At the PBEsol level, Fe2SnGe (space group P4/mmm) shows a C$_{33}$ of 303.8 GPa, a C$_{44}$ of 35.59 GPa, a ν$_{VRH}$ of 0.364, a longitudinal sound speed in the polycrystalline material of 5.171 km/s, a polycrystalline transverse sound velocity of 2.388 km/s and an elastic Debye temperature θ$_D$ of 338.5 K.